We ran r2SCAN with HSE06 band edges on N on O's site in CdZn3O4 in Pmn21 (site 2a at 0 0.16 0.58) and found that its FWHM at room temperature of the luminescence from hole capture by a centre of charge -1 is 0.36 eV.
We ran r²SCAN on orthorhombic Sr3Mg11 in No. 71 and found that its plasma energy is 3.77 eV, its v_F,rms is 5.46 ×10⁵ m/s, its product of resistivity and mean free path is 20.2 ×10⁻¹⁶ Ω m², its smallest principal plasma frequency is 3.50 eV, its Drude plasma energy (maximum over directions) is 4.25 eV and its resistivity scaling figure of merit ρλ for the best axis is 16.4 ×10⁻¹⁶ Ω m².
When tetragonal Lu2FeGa8 in No. 123 is calculated with r²SCAN, the C11 is 162 GPa, the C12 is 29.5 GPa, the C13 is 50.5 GPa, the C33 is 160 GPa, the C44 is 50.9 GPa and the C66 is 41.9 GPa.
When orthorhombic C5H9NO2 in No. 19 is calculated with HSE06, the calculated E_g (direct) is 6.87 eV and the calculated band gap in the presence of spin-orbit coupling is 6.81 eV.
We ran r²SCAN on Tb3CuSiS7 in P63 and found that its ΔE_f is -1.8 eV atom⁻¹.
We ran r2SCAN+rVV10 on cubic K2SnCl6 in Fm-3m and found that its Bader volume averaged over K sites is 22.2 Å³, its Bader volume averaged over Sn sites is 12.1 Å³ and its Bader volume averaged over Cl sites is 30.8 Å³.
When Ti5Si4 in Pnma is calculated with r²SCAN, the average second-order on-site IFC of Ti atoms is 187 N/m and the average second-order on-site IFC of Si atoms is 190 N/m.
When tetragonal Sc4TiN5 in No. 139 is calculated with phonons alone in PBEsol, at 300 K, the electron MFP at room temperature is 11.3 nm.
We ran PBEsol on tetragonal K5AgO2Po in No. 123 and found that its calculated band gap is 1.4 eV.
We ran r2SCAN+rVV10 on amorphous Sn0.62In0.26Zn0.12O1.75 (remark: a learned potential made the glass; this method failed its lab check; its conductivities tend to be low) and found that its thermal conductivity (Allen-Feldman, 600 K) is 0.900 W/(m K).
When CdPb2S3 in Immm (on the lattice of MgPb2S3) is calculated with MACE-MPA-0 (machine-learned potential) (remark: without LO-TO splitting), the highest Γ-point phonon frequency is 223 cm⁻¹.
We ran HSE06 on a film of cubic ZnS(110) on tetragonal CuGaS2(110) (remark: this method missed its lab check) and found that its conduction band offset E_c(ZnS) − E_c(CuGaS2) is 0.27 eV.
We ran r2SCAN+rVV10 on triclinic C8H12BrNO3 in No. 1 and found that its pressure derivative of the band gap is -65.5 meV/GPa, its calculated volume deformation potential of the band gap a_V is 0.75 eV, its calculated volume deformation potential of the minimum direct band gap is 0.65 eV and its bulk modulus of elasticity is 11.5 GPa.
We ran r²SCAN on the interface between HfC and AlN(000-1) and found that its specific interface energy γ_i is 1.20 J/m².
We ran PBEsol on GaAl3AsPSb2 in Cm and found that its bulk modulus B_0 is 63 GPa.
When a fluorine vacancy in orthorhombic TiF4 in No. 62 (Wyckoff position 4c at (0.3, 0.25, 0.42)) is calculated with r2SCAN+rVV10 with HSE06 band edges (remark: further charges may be stable), the unpaired-spin count for q = +1 is 0.00 and the unpaired-spin count for q = 0 is 1.
When La3Pt7Ag2 in R-3m is calculated with r²SCAN, the real part of the dielectric function at 633 nm is -1.1 and the optical dielectric constant (imaginary part, 633 nm) is 25.
When triclinic LiAg6F12 in No. 2 is calculated with r²SCAN, the ΔE_f is -1.5 eV atom⁻¹.
We ran r²SCAN on rhombohedral Sc4MgIr3 in No. 166 and found that its spectral width of the indefinite-permittivity range is 0.00 eV and its mean imaginary part of the interband dielectric function from 800 to 2500 nm is 27.
When the (001) facet of orthorhombic CaYCuS3 in No. 63 (top layer a half-occupied layer of CaCuS, then S, from the bulk band edges) is calculated with r²SCAN, the E_vac − E_VBM is 5.0 eV.
When TiV2Ga in Ama2 is calculated with r²SCAN, the minimum titanium–vanadium bond distance d_min is 2.44 Å, the NN V–V separation is 2.44 Å and the minimum vanadium–gallium bond distance d_min is 2.72 Å.
When rhombohedral CaNi4O8 in No. 166 (uniaxial strain ∥ [0001]: -1.5%, transverse dimensions constant) is calculated with r²SCAN, the softest optical mode frequency at q = 0 (negative if unstable) is 148.7 cm⁻¹.
We ran r²SCAN on CaCu2S2 in P-3m1 and found that its hole polaron coupling constant α is 0.89 and its Fröhlich α for electrons is 0.51.
When La2RhIr4Ge3 in P-4m2 is calculated with r²SCAN, the DOS at E_F is 0.45 per eV per atom.